{"compound": "CoPd2", "space_group": "Cmcm", "method": "r2SCAN meta-GGA", "aggregate compressional wave velocity V_P [km s⁻¹]": 4.915, "v_t (polycrystal) [km s⁻¹]": 2.449, "elastic Debye temperature θ_D [K]": 339.8}
{"compound": "Ga2SnGeS6", "space_group": "Fdd2", "method": "DFT (PBEsol)", "heat of formation [eV per atom]": -0.50}
{"compound": "SrCoSbO5", "space_group": "C2/c", "method": "r²SCAN+U", "electron mass 6° off the a-axis [m0]": 12, "electron effective mass along [010] [m0]": 12, "electron effective mass at 6° from the normal to the ab plane [m0]": 27}
{"compound": "Mg₇Ga₂", "space_group": "P3̄1m", "method": "r2SCAN meta-GGA", "ρλ along the worst axis [×10⁻¹⁶ Ω m²]": 14.2}
{"compound": "Zr₃Sn₂", "space_group": "P4/mbm", "method": "r2SCAN meta-GGA", "free-carrier plasma energy without interband screening [eV]": 3.13, "smallest principal value of unscreened ħω_p [eV]": 2.79, "lowest plasmon energy ħω_pl [eV]": 15.94, "solar absorptivity of the opaque material [%]": 49, "T_vis of a 10 nm film [%]": 29, "spectral width of the indefinite-permittivity range [eV]": 0.00}
{"compound": "Ba₂PN₃", "space_group": "Cmce", "method": "r²SCAN + SOC", "r2SCAN+SOC band gap [eV]": 1.79}
{"compound": "Tl₃Sc₂CrTe₆", "space_group": "C2/m", "method": "r²SCAN+rVV10", "nearest-neighbour bond length d(Cr–Te) [Å]": 2.80, "nearest-neighbour bond length d(Sc–Te) [Å]": 2.93, "nearest-neighbour bond length d(Tl–Te) [Å]": 3.38}
{"compound": "fcc Cu(111) grown on cubic TaN(100)", "method": "r²SCAN+rVV10", "interface separation energy [J/m²]": 2.21, "shortest distance across the interface [Å]": 2.58, "junction contact potential [eV]": 1.69}
{"compound": "ordered Mg₂Sn₀.₅Si₀.₅", "space_group": "P4/mmm", "method": "r²SCAN shifted to the HSE06 gap + SOC", "refractive index perpendicular to the c axis at 589 nm": 5.14, "RI at 589 nm (along c)": 5.29}
{"compound": "YCoFeO₅", "space_group": "P2₁/c", "method": "r²SCAN+U", "per-atom electron population of the occupied O(2p) states": 5.0, "centre of gravity of the occupied O 2p states with respect to the top of the valence band [eV]": -3.24}
{"compound": "ordered Mo₀.₅W₀.₅N₂", "space_group": "P6̄m2", "system": "periodic 1/1 multilayer", "method": "SCAN", "electron effective mass m* [m0]": 0.70}
{"compound": "CaBiBS₄", "space_group": "C2/m", "method": "HSE06 hybrid DFT", "computed VBM–CBM gap [eV]": 2.56}